Computed values

[DFT (PBEsol)] RbTiPO₅ [Pna2₁], at 10 gigapascals: lowest optical phonon at the zone centre (negative if imaginary) = 38.73 cm⁻¹, mean electronic relative permittivity = 3.869, long-wavelength refractive index (mean over directions) = 1.967 [expt.: RbTiPO5 (Pna21) at ambient pressure: refractive index = 1.854 (single crystal, at 1064 nm, greatest principal value, 293 K)]
[r2SCAN meta-GGA] Hg₃S₂Se [Imm2], in the unit cell of Cd₃S₂Se: lowest optical phonon at the zone centre (negative if imaginary) = 15.26 cm⁻¹
[r2SCAN meta-GGA] RuRhAl [Cmcm], in the unit cell of RuCoAl: lowest optical phonon at the zone centre (negative if imaginary) = -110.0 cm⁻¹
[r2SCAN meta-GGA] HfTaSi [Ima2], on the lattice of HfZrSi: lowest optical phonon at the zone centre (negative if imaginary) = 90.99 cm⁻¹
[DFT (PBEsol)] RbNaSb₂S₄ [C2]: lowest optical phonon at the zone centre (negative if imaginary) = 41.04 cm⁻¹, mean electronic relative permittivity = 6.173, long-wavelength refractive index (mean over directions) = 2.485
[r2SCAN meta-GGA] Ba₂SrZnS₄ [Cmmm]: lowest optical phonon at the zone centre (negative if imaginary) = -128.8 cm⁻¹, mean electronic relative permittivity = 5.090, long-wavelength refractive index (mean over directions) = 2.256
[PET-OMAD-S+D3(BJ) (machine-learned potential)] ordered W₀.₅Mo₀.₅Se₂ [Cm]: lowest optical phonon at the zone centre (negative if imaginary) = 106.5 cm⁻¹
[Stillinger-Weber (force field)] Cd₂Zn₂S₃Te [R3m], (0001) in-plane biaxial strain of -1%: lowest optical phonon at the zone centre (negative if imaginary) = 48.44 cm⁻¹
[HSE06 hybrid DFT] RbSnH [P2₁/m]: lowest optical phonon at the zone centre (negative if imaginary) = 58.99 cm⁻¹
[DFT-LDA] NbPd2 [Immm]: lowest optical phonon at the zone centre (negative if imaginary) = 140.9 cm⁻¹
[r2SCAN+D3(BJ)] TaNbSb₂O₁₀ [Amm2]: lowest optical phonon at the zone centre (negative if imaginary) = 62.54 cm⁻¹, mean electronic relative permittivity = 3.466, long-wavelength refractive index (mean over directions) = 1.862
[PET-OMat-S+D3(BJ) (machine-learned potential)] IO2F [Cc]: lowest optical phonon at the zone centre (negative if imaginary) = 83.88 cm⁻¹
[DFT (PBEsol)] ordered Mg₀.₈Zn₀.₂S [I4/m]: lowest optical phonon at the zone centre (negative if imaginary) = 44.45 cm⁻¹, mean electronic relative permittivity = 6.290, long-wavelength refractive index (mean over directions) = 2.508, birefringence (extraordinary less ordinary index) = 0.024
[DFT (PBEsol)] GaAl₂P₃ [P3m1]: lowest optical phonon at the zone centre (negative if imaginary) = 79.85 cm⁻¹, mean lattice thermal conductivity at 300 K = 44.78 W/(m K), lattice thermal conductivity across the c axis at 300 K = 50.46 W/(m K), lattice thermal conductivity along the c axis at 300 K = 33.42 W/(m K), mean lattice thermal conductivity at 300 K with a single isotope of each element = 45.79 W/(m K)
[HSE06 hybrid DFT] Cs₃TaS₂Se₂ [Fmm2], (001) in-plane biaxial strain of +2%: lowest optical phonon at the zone centre (negative if imaginary) = 30.73 cm⁻¹
[DFT (PBEsol)] InGa₃PSb₃ [P3m1]: lowest optical phonon at the zone centre (negative if imaginary) = 29.65 cm⁻¹
[DFT (PBEsol)] Ca₂BiCl [R3̄m]: lowest optical phonon at the zone centre (negative if imaginary) = 44.73 cm⁻¹
[DFT (PBEsol)] CsRbCd₂Bi₂ [P4mm]: lowest optical phonon at the zone centre (negative if imaginary) = 21.08 cm⁻¹
[SevenNet-l3i5 (machine-learned potential)] ordered Ba₀.₅Ca₀.₅Eu₂ [P4/mmm]: lowest optical phonon at the zone centre (negative if imaginary) = 24.32 cm⁻¹
[DFT (PBEsol)] Nb₃Mo₅ [P4̄m2]: lowest optical phonon at the zone centre (negative if imaginary) = 145.1 cm⁻¹, resistivity from phonons at 300 K (in the basal plane) = 5.111 μΩ cm, resistivity from phonons at 300 K (along c) = 4.938 μΩ cm, electron-phonon coupling constant λ = 0.292, electrons' mean free path at 300 K = 15.10 nm
[SevenNet-0 (machine-learned potential)] Zn2Al3 [R-3m]: lowest optical phonon at the zone centre (negative if imaginary) = 35.35 cm⁻¹
[PET-OMAD-S (machine-learned potential)] Ti4PbSiN2 [P2/m]: lowest optical phonon at the zone centre (negative if imaginary) = 41.32 cm⁻¹
[DFT (PBEsol)] ordered In₀.₂₅Al₀.₇₅Bi [Cm]: lowest optical phonon at the zone centre (negative if imaginary) = 24.05 cm⁻¹
[rVV10] InGa₇Se₆S₂ [P3m1], at 1 gigapascals: lowest optical phonon at the zone centre (negative if imaginary) = 15.37 cm⁻¹
[DFT (PBEsol)] ordered RbBr₀.₂I₀.₈ [I4/mmm]: lowest optical phonon at the zone centre (negative if imaginary) = 15.00 cm⁻¹, mean electronic relative permittivity = 2.813, long-wavelength refractive index (mean over directions) = 1.677, birefringence (extraordinary less ordinary index) = -0.002
[DFT (PBEsol)] MgHg₄SeTe₄ [R3m]: lowest optical phonon at the zone centre (negative if imaginary) = 16.47 cm⁻¹
[DFT (PBEsol)] Ag₂InGaS₄ [I4̄]: lowest optical phonon at the zone centre (negative if imaginary) = 33.64 cm⁻¹
[PET-OMAD-S (machine-learned potential)] KLiZnSe₂ [I4̄m2]: lowest optical phonon at the zone centre (negative if imaginary) = 77.39 cm⁻¹, mean lattice thermal conductivity at 300 K = 2.223 W/(m K), lattice thermal conductivity across the c axis at 300 K = 2.890 W/(m K), lattice thermal conductivity along the c axis at 300 K = 0.887 W/(m K), mean lattice thermal conductivity at 300 K with a single isotope of each element = 2.281 W/(m K)
[PET-OMat-S (machine-learned potential)] BaSrMg₄In₂Ga₂ [Amm2]: lowest optical phonon at the zone centre (negative if imaginary) = 59.35 cm⁻¹
[PET-MAD-S 1.6 (machine-learned potential)] BaSr₃Co₂Pd₂N₂ [Fmmm]: lowest optical phonon at the zone centre (negative if imaginary) = -44.60 cm⁻¹
[SevenNet-l3i5 (machine-learned potential)] CrPt3 [Pm-3m], on the lattice of CrAu3: lowest optical phonon at the zone centre (negative if imaginary) = 71.87 cm⁻¹
[rVV10] PtNiO₄ [P2/m]: lowest optical phonon at the zone centre (negative if imaginary) = 183.0 cm⁻¹